Simulation summary

Ag$_2$AlBS$_4$(110) surface (I-4, #82) / r2SCAN meta-GGA / γ$_{surf}$ 0.69 J/m^2
CsRbK$_4$P$_2$(0001) surface (R-3m, #166) / r2SCAN meta-GGA / γ$_{surf}$ 0.19 J/m^2
Mn$_5$Ir(10-10) surface (P-62m, #189), 7.6 Å thick / DFT-LDA (remark: doubtful: it includes the strain energy of another functional's geometry) / γ$_{surf}$ 4.04 J/m^2
Ti$_6$In$_2$N(101) surface (I4/mmm, #139), top layer Ti, then Ti$_2$In / r2SCAN meta-GGA / γ$_{surf}$ 1.64 J/m^2
SrMg$_6$MnO$_8$(100) surface (P4/mmm, #123) / r²SCAN+U (remark: may be polar) / γ$_{surf}$ 0.45 J/m^2
InGaSnGe$_2$Te(112) surface (Pmma, #51) / r²SCAN+rVV10 / γ$_{surf}$ 0.73 J/m^2